Simulation summary

DFT (PBE) run on tetragonal U₃Si finished: spin magnetic moment of U = 0.00 Bohr magnetons